formula & space group & theory & result \\
\hline
BaGe$_2$S$_5$ & No. 227 & r2SCAN+rVV10 & unit cell volume 3333 Å³; number of atoms in the cell 128 \\
thallium silver aluminum fluoride TlAg$_3$Al$_2$F$_{10}$ & No. 25 & vdW-DF3-opt1 & unit cell volume 239.4 Å³; number of atoms in the cell 16 \\
BaZnInGa2 & Imm2 & rMS-RPBEl & unit cell volume 243.0 Å³; number of formula units Z 2; volume per atom 24.30 Å³ \\
zirconium cobalt nitride Zr$_6$Co$_2$N & No. 14 & r2SCAN & unit cell volume 325.1 Å³; number of atoms in the cell 18 \\